crystal  space group  system  method  result
SnSbBS4  P21  electrons  HSE06+SOC  maximum power factor divided by relaxation time at room temperature 11 ×10¹⁰ W/(m K² s); maximum power factor divided by relaxation time at 600 K 31 ×10¹⁰ W/(m K² s); maximum power factor divided by relaxation time at 900 K 45 ×10¹⁰ W/(m K² s)
Zn4SSeTe2  Cm, monoclinic  uniaxial strain ε = +3% along [010]  PET-OMat-S (machine-learned potential)  volume 26 Å3/atom